hexagonal CeAgCd (#194) was studied in r2SCAN meta-GGA, where its volume of the unit cell (6 atoms) equals 141.7 Å³.
Within r2SCAN+rVV10, trigonal ScAlCO (#156) is found to have a volume of the unit cell (4 atoms) of 46.20 Å³ and a volume per atom of 11.55 Å³.
Within PET-OMAD-S (machine-learned potential), cubic Lu$_3$InC (#221) is found to have a volume of the unit cell (5 atoms) of 105.3 Å³.
rhombohedral Pb$_2$TmPaS$_6$ (#146) was studied in r2SCAN+rVV10, where its volume of the unit cell (hexagonal axes) equals 792.3 Å³ and its number of atoms in the cell equals 30.